Within r2SCAN+rVV10, half-Heusler LaPtBi (F-43m) is found to have a Fermi-level DOS projected onto La 5d orbitals (per eV per La atom) of 0.008, a Fermi-level DOS projected onto La 4f orbitals (per eV per La atom) of 0.001, a Fermi-level DOS projected onto Pt 5d orbitals (per eV per Pt atom) of 0.001, a Fermi-level DOS projected onto Bi 6s orbitals (per eV per Bi atom) of 0.00 and a Fermi-level DOS projected onto Bi 6p orbitals (per eV per Bi atom) of 0.004.
Within r²SCAN, a (0001) slab of NiPt3 (P-3m1) (slab: large) is found to have a *H2O adsorption energy ΔE from r2SCAN of -0.34 eV, a *NH3 adsorption energy ΔE from r2SCAN of -1.09 eV and an E_ads(H2O) − E_ads(NH3) (r2SCAN) of 0.75 eV.
Within r²SCAN, CaAg2Au2 (I4/mmm) is found to have a D(E_F) with spin-orbit interaction of 0.35 per eV per atom.
the interface between Nb6C5 and diamond(001) was studied in r2SCAN with HSE06 band edges (remark: this method failed its lab check), where its barrier height Φ_Bn equals 4.09 eV and its barrier height Φ_Bp equals 1.20 eV.
NiAsTe (P3m1) was studied in BEEF-vdW (remark: without LO-TO splitting), where its ω_max(Γ) equals 226 cm-1.
HfTaSiBO8 (I-4m2) was studied in r²SCAN, where its volume equals 9.8 A^3/atom.
Within r²SCAN, BaScO2F (P4/mmm) is found to have a modulus of the scandium nuclear quadrupole coupling e²Qq/h of 38.1 MHz, a max. NQR freq. (Sc) of 8.16 MHz, an electric field gradient V_zz at O of 2.72 ×10²¹ V/m², an O quadrupolar asymmetry parameter η_Q of 0.06, a modulus of the oxygen nuclear quadrupole coupling e²Qq/h of 1.68 MHz and a max. NQR freq. (O) of 0.505 MHz.
MgCdSSe (Pmm2) was studied in r²SCAN, where its lowest zone-center optical phonon frequency (negative if imaginary) equals 66.43 cm-1, its directionally averaged lattice thermal conductivity κ_L at 300 K equals 9.533 W m-1 K-1 and its average lattice thermal conductivity of the isotopically pure crystal at 300 K equals 9.913 W m-1 K-1.